DFT results

With constrained RPA (on r²SCAN's bands without spin), we obtain for K₇Nb₄Se₁₂ (space group #189) an on-site exchange interaction J of the frontier d bands in the constrained random-phase approximation of 0.21 eV, a U/W (cRPA, frontier d bands) of 1.23 and an on-site Coulomb repulsion U in the frontier d bands from constrained RPA of 1.8 eV.